DFT-PBE run on YVO₂Se₂ [P4̄m2] finished: cell volume V = 122.7 Å³, number of formula units Z = 1, volume per atom = 20.45 Å³
DFT-PBE run on beta-Sn finished: cell volume V (4 atoms) = 113.6 Å³
DFT-r2SCAN run on FeNiBe₂ [P4/mmm] finished: cell volume V = 36.36 Å³, number of atoms in the cell = 4
DFT-r2SCAN run on CaInBr3 [Pnma] finished: cell volume V (Z = 4) = 674.7 Å³
PET-OMAD-S (machine-learned potential) run on GaAlS₃ [R32] finished: cell volume V (hexagonal axes) = 526.3 Å³, number of formula units Z = 6
GFN1-xTB (tight binding) run on Sn5Si [P-3m1] finished: cell volume V (12 atoms) = 382.9 Å³
PET-MAD-S 1.6 (machine-learned potential) run on Cd₃SnS₃Se [P4/mmm] finished: cell volume V (Z = 1) = 174.3 Å³
DFT-r2SCAN run on wolframite InTaO₄ [P2/c] finished: cell volume V (Z = 2) = 145.1 Å³, volume per atom = 12.09 Å³
DFT-r2SCAN run on Gd₂S₃ [Pnma] finished: cell volume V (20 atoms) = 445.0 Å³
DFT-PBE run on In₄Sb₂AsP [P4̄2m] finished: cell volume V (8 atoms) = 256.9 Å³
DFT-HSE06 run on SrCaZn2Sn2 [P3m1] (remark: doubtful: it relaxed to a cell whose proportions differ from the given one's by over 8%) finished: cell volume V = 161.3 Å³, number of formula units Z = 1
DFT (LDA) run on ZrSi₅N₈ [Pm] finished: cell volume V = 158.2 Å³, number of formula units Z = 1, volume per atom = 11.30 Å³
RPBE run on InGaBP₃ [P3m1] finished: cell volume V (Z = 1) = 121.6 Å³, volume per atom = 20.26 Å³
DFT-PBEsol run on Ta₂VCr [P4/mmm] finished: cell volume V = 59.39 Å³, number of atoms in the cell = 4
DFT-r2SCAN run on RuNi [P4/mmm] finished: cell volume V (2 atoms) = 24.17 Å³
DFT-r2SCAN run on Nb5W3 [Cmmm] finished: cell volume V (16 atoms) = 272.8 Å³, volume per atom = 17.05 Å³
DFT-PBE run on MoRu [P6̄m2] finished: cell volume V = 29.57 Å³, number of formula units Z = 1
MACE-MPA-0 (machine-learned potential) run on BaIn₂Te₄ [I422] finished: cell volume V = 553.5 Å³, number of formula units Z = 2
r²SCAN+rVV10 run on SrCaPtAl [R3m] finished: cell volume V (hexagonal axes, 12 atoms) = 374.6 Å³
MACE-MPA-0 (machine-learned potential) run on Na₂TlPBr₆ [R3̄] finished: cell volume V (hexagonal axes) = 1041 Å³, number of formula units Z = 3
r²SCAN+rVV10 run on Nd2Bi [I4/mmm] finished: cell volume V (Z = 4) = 380.4 Å³
DFT-r2SCAN run on ScGa₃C₃ [P6̄m2] finished: cell volume V (Z = 1) = 97.61 Å³
DFT-r2SCAN run on Ni₆GaAl [P4/mmm] finished: cell volume V (8 atoms) = 88.16 Å³
DFT-r2SCAN run on InGa3Al4N8 [P3m1] finished: cell volume V = 182.4 Å³, number of atoms in the cell = 16
DFT-r2SCAN run on FeOCl [Pmmn] finished: cell volume V = 101.8 Å³, number of formula units Z = 2
DFT-PBEsol run on Fe₂CoPt [I4/mmm] finished: cell volume V = 97.03 Å³, number of formula units Z = 2
DFT-PBEsol run on TaNb4MoC3 [Cm] finished: cell volume V = 243.2 Å³, number of atoms in the cell = 18, volume per atom = 13.51 Å³
PET-OMat-S (machine-learned potential) run on FeV2Si2 [P4/mbm] (remark: doubtful: it relaxed to a cell whose proportions differ from the given one's by over 8%) finished: cell volume V (Z = 2) = 126.9 Å³
DFT-r2SCAN run on Y₂AlN₃ [P6₃mc] finished: cell volume V (12 atoms) = 187.2 Å³
r²SCAN+D4 run on MgCd3F8 [Immm] finished: cell volume V = 335.9 Å³, number of formula units Z = 2, volume per atom = 14.00 Å³
DFT-r2SCAN run on NaMnZnGe2 [P4/nmm] finished: cell volume V (Z = 2) = 189.2 Å³
PET-OMat-S (machine-learned potential) run on SiSb [P6₃/mmc] finished: cell volume V (Z = 2) = 107.8 Å³